{"formula": "triclinic Ga2PdO3", "sg": "P-1", "xc": "r²SCAN", "remark": "the magnetic order is undecided", "net magnetic moment [μB per formula unit]": 0.37}
{"formula": "cubic CdO", "sg": "F-43m", "xc": "r²SCAN+rVV10", "net magnetic moment [μB per formula unit]": 0.00}
{"formula": "L11 PtCo", "xc": "r²SCAN", "net magnetic moment [μB per formula unit]": 2.21}
{"formula": "rhombohedral MnCe3Cs3S8", "sg": "R-3m", "xc": "r²SCAN+rVV10", "net magnetic moment [μB per formula unit]": 6.0}
{"formula": "tetragonal Ga2MgNd", "sg": "I41/amd", "xc": "r²SCAN", "remark": "4f moments left out", "net magnetic moment [μB per formula unit]": 0.00}
{"formula": "rhombohedral Tl2HgO", "sg": "R3m", "xc": "vdW-DF-cx", "net magnetic moment [μB per formula unit]": 0.00}
{"formula": "orthorhombic InNb3N", "sg": "Cmcm", "xc": "r²SCAN", "net magnetic moment [μB per formula unit]": 0.00}
{"formula": "monoclinic Ti2CaF10", "sg": "C2/m", "xc": "PBE0", "net magnetic moment [μB per formula unit]": 0.00}